{"formula": "LiNbRhIn", "sg": "F-43m", "xc": "DFT-r2SCAN", "mean electron effective mass [electron masses]": 0.39}
{"formula": "K₂V₂S₅", "sg": "C2/c", "case": "u: 7.0, double counting: following, bands: r2scan, kelvin: 600", "xc": "r²SCAN+DMFT at 600 K with U = 7 eV, paramagnetic", "paramagnet's gap by DMFT [eV]": 0.0, "paramagnet's largest lasting local moment along one axis by DMFT [μB]": 0.85, "largest instantaneous local moment along one axis by DMFT [μB]": 1.84}
{"formula": "Ca₂LaTaO₆", "sg": "Pc", "xc": "DFT-r2SCAN", "net magnetic moment [μB per atom]": 0.00}
{"formula": "half-Heusler ZrPtSn", "xc": "DFT-r2SCAN", "volume [Å³ per atom]": 21.6}
{"formula": "LaSc₂S₃", "sg": "P3̄m1", "xc": "DFT-r2SCAN", "band centre from the Fermi level (filled shells, S 3p) [eV]": -5.21}
{"formula": "CeRu2Si2", "sg": "I4/mmm", "case": "(101) surface, ending in half a plane of Ce over Ru", "xc": "DFT-r2SCAN", "tensile surface stress averaged over directions [N/m]": 1.2}
{"formula": "In₈GaBi₂", "sg": "C2/m", "xc": "DFT-r2SCAN", "states at the Fermi level [per eV per atom]": 0.44}
{"formula": "BaCd₂P₂", "sg": "P3̄m1", "xc": "r²SCAN+rVV10", "highest phonon frequency [cm-1]": 289, "highest longitudinal phonon frequency at gamma [cm-1]": 284, "mean phonon frequency [cm-1]": 151, "Debye temperature of the mean phonon frequency [K]": 290, "widest phonon gap [cm-1]": 47, "zero point energy [meV/atom]": 28.1}
{"formula": "MnFeF₅", "sg": "C2/c", "xc": "r²SCAN+U", "effective density of valence states at 300 K [per cm³]": 7.5e+19, "distance to the next valence band of its spin [eV]": 0.38, "distance to the valence top of the other spin [eV]": 1.99}
{"formula": "ZnGa₂GeO₆", "sg": "P3̄m1", "xc": "r²SCAN+D3(BJ)", "lowest optical phonon at the zone centre (negative if imaginary) [cm⁻¹]": 43.46}
{"formula": "BaPd(PO₄)₂", "sg": "R3̄", "xc": "DFT-r2SCAN", "electron density of states mass [m_e]": 20, "effective density of conduction states at 300 K [per cm³]": 2.3e+21, "distance to the next conduction band [eV]": 0.00, "hole mass [m_e]": 9.7, "hole density of states mass [m_e]": 23, "effective density of valence states at 300 K [per cm³]": 2.7e+21}
{"formula": "amorphous O₇₁.₄₃Ta₂₈.₅₇", "case": "substitutional Yb impurity at the Ta site (Yb_Ta)", "xc": "DFT-HSE06", "remark": "this method failed its lab check; a learned potential made the glass; often metastable", "standard deviation over sites of the transition level above valence band (-2/-3) [eV]": 0.25}
{"formula": "Cu2Ag2AuZn2", "sg": "C2/m", "xc": "DFT-r2SCAN", "permittivity at 633 nm (ε1)": -18, "permittivity at 633 nm (ε2)": 3.6}
{"formula": "ScTi5Ir6", "sg": "Immm", "xc": "DFT-r2SCAN", "states at the Fermi level per eV per atom of its element (Sc 3d)": 0.90, "states at the Fermi level per eV per atom of its element (Ti 3d)": 1.20, "states at the Fermi level per eV per atom of its element (Ir 5d)": 0.32}
{"formula": "BaPt2P3", "sg": "P21/c", "case": "Ir substituting for Pt (site 1 of 3), 1 in 8", "xc": "DFT-r2SCAN", "lattice constant a [Å]": 8.400, "lattice constant b [Å]": 5.800, "lattice constant c [Å]": 11.68, "mean distance from the doped site to its 4 nearest neighbours [Å]": 2.295, "change in volume per atom [%]": 0.150}
{"formula": "Li₃NbO₄", "sg": "Pmn2₁", "case": "holes", "xc": "HSE06 + SOC", "remark": "The holes are so heavy that they may hop rather than move in bands, which the calculation assumes", "Seebeck coefficient at 900 K (doping 1e+18 per cm³) [μV/K]": 931, "Seebeck coefficient at 900 K (doping 1e+19 per cm³) [μV/K]": 733, "Seebeck coefficient at 900 K (doping 1e+20 per cm³) [μV/K]": 535, "Seebeck coefficient at 900 K (doping 1e+21 per cm³) [μV/K]": 337}